- PdYSb in P6<sub>3</sub>mc: r²SCAN net magnetization 0.00 μB/atom
- Ga2SnSi3O11 in P1: SevenNet-l3i5+D3(BJ) (machine-learned potential) lowest optical phonon frequency at Γ (imaginary shown as negative) 56.67 cm-1
- W<sub>4</sub>Na<sub>2</sub>O<sub>13</sub> in P-1: r²SCAN calculated direct band gap 3.34 eV
- Cs2Pd3PtSe6 in R-3m: r2SCAN+rVV10 atomic volume 27.6 Å3/atom
- TiRbIBr<sub>4</sub> in C2/m: r2SCAN+rVV10 calculated direct band gap 1.74 eV, calculated E<sub>g</sub> (with SOC) 1.61 eV
- CrB-type TaB(111)/trigonal Ge<sub>2</sub>As<sub>2</sub>Te<sub>5</sub>(0001) interface: r2SCAN+rVV10 (remark: this method failed a lab check: work of separation) work of separation 1.45 J m⁻²
- interface of InP with In<sub>x</sub>Al<sub>1−x</sub>As (x = 0.625), pseudomorphic on InP(110): HSE06 + spin-orbit coupling electron barrier from InP into In<sub>0.625</sub>Al<sub>0.375</sub>As 0.0748 eV, hole barrier from InP into In<sub>0.625</sub>Al<sub>0.375</sub>As -0.297 eV, calculated energy gap of InP 1.38 eV, calculated energy gap of In<sub>0.625</sub>Al<sub>0.375</sub>As 1.16 eV
- VTaTe<sub>3</sub> in C2/m: r2SCAN+rVV10 distance between the nearest vanadium and tellurium atoms 2.66 Å, distance between the nearest tantalum and tellurium atoms 2.78 Å